Simulation summary

1. Cs$_{16}$BrF$_{15}$ in Fm$\bar{3}$m, cubic: r2SCAN meta-GGA enthalpy of formation -2.7 eV atom⁻¹
2. radium nickel osmium oxide RaNiOsO$_{6}$ in P312, trigonal: r2SCAN+U enthalpy of formation -1.6 eV atom⁻¹
3. LaAgTe2 in P-421m: r2SCAN+rVV10 enthalpy of formation -1.1 eV atom⁻¹
4. scandium vanadium oxide ScVO$_{3}$ in Pnma, orthorhombic: HSE06 hybrid DFT enthalpy of formation -3.2 eV atom⁻¹